Calculated properties

intermetallic Nb₂Co₅Ir (#38) was studied in r2SCAN, where its hull distance equals 55 meV per atom, its cohesion energy equals 5.59 eV atom⁻¹, its Fermi-level density of states equals 0.65 per eV per atom, its γ_bare equals 12.24 mJ/(mol K²), its theoretical density equals 11.03 g/cm^3 and its ΔEf with SOC equals -0.143 eV atom⁻¹.